Au1 Co2 Zr2 in P4/mbm, #127 by SevenNet-l3i5 (machine-learned potential) → unit cell volume (10 atoms) 165.7 Å³
Sn1 W1 in P6/mmm, #191 by PET-OMat-S (machine-learned potential) → unit-cell volume (Z = 3) 130.0 Å³
Fe5 Ta4 V1 in P4/mmm, #123 by r2SCAN meta-GGA (remark: doubtful) → unit cell volume 140.6 Å³, number of formula units Z 1, volume per atom 14.06 Å³
Ru4GeB in P4mm by r2SCAN meta-GGA → cell volume (6 atoms) 78.87 Å³, volume per atom 13.15 Å³
Ge1 O6 Se2 in P2_1/c, #14 by r²SCAN+D4 → cell volume (Z = 2) 249.1 Å³
Ti2RuNiAl2 in P-6m2 by GGA-PBEsol → volume of the unit cell 84.34 Å³, number of atoms in the cell 6
Li3TlTe3 in Pm-3m by GGA-PBEsol → volume of the unit cell (7 atoms) 212.2 Å³, volume per atom 30.31 Å³
Mg2 N5 S2 Sm3 in P4/nmm, #129 by r²SCAN+rVV10 → volume of the unit cell (24 atoms) 406.3 Å³
Ge2 La3 Si1 Zn3 in R32, #155 by HSEsol → cell volume (hexagonal axes) 606.1 Å³, number of formula units Z 3
B2 Ca1 O6 Si1 in R-3, #148 by GGA-PBEsol → unit-cell volume (hexagonal axes, Z = 3) 282.1 Å³
C2 Ge1 Si3 in Cmc2_1, #36 by GFN1-xTB (tight binding) (remark: doubtful: it relaxed to a cell whose proportions differ from the given one's by over 8%) → unit cell volume 372.4 Å³, number of atoms in the cell 24
Ti1 Zr2 in P6/mmm, #191 by SOGGA → unit cell volume 59.84 Å³, number of formula units Z 1
Au4 Cd1 Se8 Si2 Zn1 in Pm, #6 by PET-OMat-S+D3(BJ) (machine-learned potential) → cell volume (16 atoms) 384.6 Å³
Al3 Ir1 La2 in R-3m, #166 by r2SCAN meta-GGA → unit cell volume (hexagonal axes) 372.8 Å³, number of atoms in the cell 18
YNiGe3 in Cmmm by DFT-LDA → cell volume V (20 atoms) 340.8 Å³
Co1 Cr1 Ti2 in Fm-3m, #225 by MACE-MPA-0 (machine-learned potential) → unit cell volume 213.2 Å³, number of formula units Z 4
platinum disulfide in P-3m1, #164 by GFN1-xTB (tight binding) → unit cell volume (3 atoms) 48.35 Å³
Au1 In1 Pt2 in P4/mmm, #123 by HSE06 hybrid DFT → cell volume V 66.78 Å³, number of formula units Z 1
NH4AgBr3 in P-4m2 by r2SCAN meta-GGA → unit cell volume (Z = 1) 153.5 Å³
Ti2Si2O7 in P21/c by r²SCAN+U → volume of the conventional unit cell (44 atoms) 484.9 Å³, volume per atom 11.02 Å³
In5 N1 Sb4 in I-4, #82 by optPBE-vdW → volume of the conventional unit cell 628.3 Å³, number of atoms in the cell 20
WOBr2I2 in P1 by rev-vdW-DF2 → cell volume 344.7 Å³, number of formula units Z 2, volume per atom 28.73 Å³
CrB-type ZrAl by r2SCAN meta-GGA → volume of the unit cell (8 atoms) 157.1 Å³, volume per atom 19.63 Å³
Sc2YN3 in I4/mmm by GGA-PBEsol → volume of the unit cell 147.8 Å³, number of atoms in the cell 12
Ga4 N2 P1 Sb1 in R3m, #160 by r2SCAN meta-GGA → unit cell volume (hexagonal axes) 421.2 Å³, number of formula units Z 3
Co1 Si1 V1 in Pnma, #62 by PET-OMAD-S (machine-learned potential) → unit cell volume (Z = 4) 139.9 Å³, volume per atom 11.66 Å³
LiS in P63/mmc by GGA-PBEsol → unit cell volume 126.5 Å³, number of atoms in the cell 8, volume per atom 15.81 Å³
CsTlF3 in Fm-3m by r2SCAN meta-GGA → cell volume V 878.4 Å³, number of formula units Z 8
Ba2 Bi1 H1 in P4/nmm, #129 by r2SCAN meta-GGA → volume of the conventional unit cell 266.2 Å³, number of atoms in the cell 8
GaB5N5P in P3m1 by rVV10 → unit-cell volume 123.8 Å³, number of atoms in the cell 12
Ag7 La1 O12 in Im-3, #204 by GGA-PBEsol → volume of the unit cell 478.3 Å³, number of atoms in the cell 40, volume per atom 11.96 Å³
Cd2AsI in I-42d by HSE06 hybrid DFT → cell volume 550.9 Å³, number of formula units Z 4